Ta$_{2}$Mn [P2$_{1}$/m] by MS-B86bl → unit-cell volume 92.64 Å³, number of atoms in the cell 6